Q: What does r2SCAN give for LuCr4Mn3O12 (Im-3) (remark: another spin order may be lower)?
A: The M_tot is 24.0 μB per formula unit.

Task: estimate the BEEF-vdW result for SnV₄CGe₄ (I4̄m2) (remark: another spin order may be lower).
Answer: M_tot 4.14 μB per formula unit

Task: estimate the HSE06 result for Ca₇BeMn₈Te₈O₄₈ (P3) (remark: the magnetic order is undecided).
Answer: M_tot 0.00 μB per formula unit

Task: estimate the r2SCAN result for GdLu₃O₆ (Pm) (remark: the magnetic order is undecided).
Answer: M_tot 2.33 μB per formula unit

Task: estimate the r2SCAN result for LaIr6GeAs3 (P-6m2).
Answer: M_tot 0.00 μB per formula unit

Task: estimate the SCAN result for Cr₂₃C₆ (Fm3̄m).
Answer: M_tot 1.65 μB per formula unit

Q: What does r2SCAN+rVV10 give for HgU2O7 (R-3m)?
A: The M_tot is 0.00 μB per formula unit.

Task: estimate the r2SCAN result for LiSmSe2 (R-3m) (remark: 4f moments left out).
Answer: M_tot 0.00 μB per formula unit

Task: estimate the r2SCAN+rVV10 result for Er₆PtBr₁₀ (P1̄) (remark: 4f moments left out).
Answer: M_tot 0.00 μB per formula unit

Q: What does r2SCAN+rVV10 give for beta-InGaO₃?
A: The M_tot is 0.00 μB per formula unit.

Task: estimate the r2SCAN result for La₂Ni₂Cu (Cmcm).
Answer: M_tot 0.00 μB per formula unit

Q: What does PBEsol give for Ti₅VSb₂ (P4̄m2)?
A: The M_tot is 0.00 μB per formula unit.